Calculated properties

alpha-Ta$_5$Si$_3$ by r²SCAN => elongation of the equilibrium crystal shape 1, degree of flatness of the equilibrium particle shape 1.18, largest {hkl} Wulff area fraction 29 %, ⟨γ⟩_Wulff 2.53 J/m2, formation energy ΔE$_f$ for a 5 nm crystallite -0.307 eV atom⁻¹, sphericity (Wulff construction) 0.97